Calculated properties

Ca3V2Cu2P4 (P-3m1) by r2SCAN → calculated band-gap energy 0.00 eV